Calculated properties

crystal & space group & functional & result \\
\hline
Cu3TaAs2I2 & Cmm2 & PET-MAD-S 1.6 (machine-learned potential) & cell volume V 406.1 Å³; number of formula units Z 2 \\
Bi₃Sb₅ & R3m, rhombohedral & PET-OMAD-S (machine-learned potential) & conventional cell volume (hexagonal axes, Z = 3) 761.2 Å³ \\
Nb₅Al₄ & P6₃/mcm, hexagonal & r²SCAN & volume of the conventional unit cell 304.7 Å³; number of formula units Z 2 \\
BaMg₂P₂ & P3̄m1, trigonal & PET-MAD-S 1.6+D3(BJ) (machine-learned potential) & unit cell volume (5 atoms) 123.3 Å³ \\
CaSn3 & Pm-3m & PBE & volume of the unit cell 109.0 Å³; number of formula units Z 1 \\
barium cadmium niobate (Ba₃CdNb₂O₉) & P3̄c1, trigonal & r²SCAN & cell volume (Z = 2) 437.1 Å³ \\
pseudocubic cadmium indium selenide & - & PBEsol & volume of the conventional unit cell 198.0 Å³; number of atoms in the cell 7; volume per atom 28.28 Å³ \\
inverse perovskite Sc₃InN & - & r²SCAN & cell volume V (5 atoms) 88.93 Å³ \\